DFT results

Compound	Space group	System	Functional	Result
RbNaPuF₆	P-31c	-	r2SCAN	E_hull 73 meV per atom; E_coh 4.64 eV per atom; ρ 4.25 g cm⁻³; heat of formation with spin-orbit effects included -3.504 eV per atom
GaTaO4	Pna21	at 600 K	r2SCAN	median mean free path of heat-carrying phonons 13 nm; median vg of heat-carrying phonons 2.7 km/s; median relaxation time of heat-carrying phonons 3.3 ps